First-principles data

Within rev-vdW-DF2, a 2D sheet of GeC [P6₃/mmc] (3 layers thick) is found to have a cleavage energy of 0.3 J m-2.

the Pt-Cu compound PtCu [P6̄m2] was studied in GGA-PBEsol, where its volume per atom equals 13 Å³ per atom.

Within GGA-PBEsol, Ti [Fm-3m] (at 12 GPa) is found to have an electron-phonon coupling constant λ of 1.268 and an electronic mean free path at T = 300 K of 1.678 nm. Measurements on Ti (P63/mmc) at ambient pressure find an electron–phonon coupling constant of 0.38 (empirical, from tunnelling, Tc and specific heat).

Within derived from HSE06 and from r²SCAN's bands with HSE06's correction to the gap (with spin-orbit coupling), SiBrCl [P21/m] (temperature: 300, carriers: holes, doping: 19) is found to have a computed SOC-corrected band gap of 2.65 eV.

Within r2SCAN meta-GGA, TiTeSe [F4̄3m] is found to have a crystallographic density Dx of 5.44 g/cm³, an E_coh per atom of 4.19 eV/atom and a total DOS at the Fermi energy of 0.142 per eV per atom. In the lab, TiTeSe (CdI2 type, P-3m1) shows a density of 5.79 g/cm³ (X-ray diffraction).

Within r²SCAN+rVV10, BaSiO2Cl2 [P63/mmc] is found to have a net magnetic moment μ of 0.0 Bohr magnetons per atom.

Within r²SCAN+rVV10, GeF₄ [I4₁/amd] is found to have a crystallographic density Dx of 3.25 g/cm³ and an E_coh per atom of 4.02 eV/atom. When GeF4 (I-43m) is measured, the density is 3.148 g/cm³ (solid).

Within r²SCAN+U, the potassium nickel manganese fluoride KNiMnF₆ [Imma] is found to have a net magnetic moment μ of 0.0 Bohr magnetons per atom.

Within SevenNet-0 (machine-learned potential), the Sr-La-Bi compound Sr₃LaBi₂ [Immm] is found to have a GH of 9.09 GPa, a VRH-averaged elastic modulus E of 24.31 GPa, a highest phonon frequency at q = 0 for the cell used in the calculation of 106.3 cm⁻¹, an E_mix (ref. Sr₂Bi and La₂Bi, both I4/mmm) of 25.78 meV/atom, a Poisson's ratio νH in the Hill approximation of 0.337 and a longitudinal wave speed cL in a polycrystal of 2.527 km s⁻¹.

Within r2SCAN meta-GGA, Rb2MnS4 [I41/amd] is found to have a maximum atomic magnetic moment μ_max of 4.05 μ_B, a saturation magnetic polarisation Js of 0.00 T and an energy of the lowest non-ferromagnetic order relative to the ferromagnetic state of -49 meV per magnetic atom.

ilmenite CdTiO₃ was studied in GGA-PBEsol, where its length of lattice vector a equals 5.242 angstrom, its cell length c equals 14.85 angstrom, its crystallographic density Dx equals 5.873 g/cm³, its mean NN distance equals 1.950 angstrom and its mean bond length at the Ti site for 6-fold coordination equals 1.980 angstrom. As measured, CdTiO3 (R-3) has a = 5.248, c = 14.906 Å (ilmenite, low-temperature form) and a density of 5.8 g/cm³ (ilmenite).

A (100) slab of Al₄N₃F₃ [C2] (8.2 Å thick layer) was studied in GGA-PBE, where its surface energy equals 0.9 J m-2.

Within GGA-PBEsol, cubic BN (at 16 GPa) is found to have a computed band gap of 4.4 eV. When BN (cubic, F-43m) at ambient pressure is measured, the band gap is 6.1 eV (single crystal, indirect, absorption onset, reflectance and transmittance).

Within r2SCAN meta-GGA, the lutetium boride LuB₆ [Pm3̄m] is found to have an optical transmission window width above the lowest-energy plasmon of 0.18 eV, a hyperbolic window width ΔE of 0.00 eV, a C* value in CIELAB colour space of 21, a CIE L* of 46, a CIELAB red–green component of -5 and a b* component in CIE L*a*b* color space of -20.

Within DFT-LDA, the rubidium sodium lutetium fluoride Rb₅Na₇Lu₄F₂₄ [P2] (compare: mixture) is found to have a V0 (LDA) of 14.81 Å³ per atom and an energy of formation ΔEf (DFT-LDA) of -3.459 eV/atom.

CdSiCTe [R3m] was studied in PET-OMat-S (machine-learned potential), where its elastic tensor component C44 equals 9.10 GPa, its Poisson's ratio νH in the Hill approximation equals 0.334, its longitudinal wave speed cL in a polycrystal equals 3.610 km s⁻¹, its shear sound speed (polycrystalline) equals 1.802 km s⁻¹ and its elastic-constant Debye temperature TD equals 212.2 K.